* ordered In0.5Al0.5N (space group #166), under biaxial strain of -1% in the (0001) plane: PBEsol elastic stiffness c33 492.4 GPa, elastic stiffness c44 124.8 GPa, strain energy Es 3.456 meV atom⁻¹, ⟨σ∥⟩ (tension positive) -5.287 GPa, Hill-averaged Poisson ratio 0.240, vL (polycrystal) 7.841 km s⁻¹
* anatase O2Ti (space group #141): PBEsol elastic stiffness c33 192.4 GPa, elastic stiffness c44 45.28 GPa, Hill-averaged Poisson ratio 0.364, vL (polycrystal) 8.272 km s⁻¹, transverse acoustic velocity vT in polycrystalline form 3.830 km s⁻¹, Debye temperature from elastic constants 571.6 K [lab value: O2Ti (phase not stated): Poisson's ratio 0.268 (single crystal); O2Ti (rutile, P42/mnm): longitudinal speed of sound 9.21 km/s, transverse speed of sound 5.15 km/s (polycrystal), Debye temperature 760 K]
* Al3W2 (space group #139): r²SCAN elastic stiffness c33 312.8 GPa, elastic stiffness c44 109.1 GPa, Drude plasma energy ħω_p averaged over directions 4.351 eV, Drude ħω_p (ab-plane component) 4.668 eV, Drude plasma frequency for light polarized along c 3.635 eV, direction-averaged resistivity scaling figure of merit (ρ0λ) 13.44 10⁻¹⁶ Ω m²
* GaN4Y3 (space group #115): PBEsol elastic stiffness c33 126.3 GPa, elastic stiffness c44 45.30 GPa, Hill-averaged Poisson ratio 0.386, vL (polycrystal) 5.703 km s⁻¹, transverse acoustic velocity vT in polycrystalline form 2.462 km s⁻¹, Debye temperature from elastic constants 328.4 K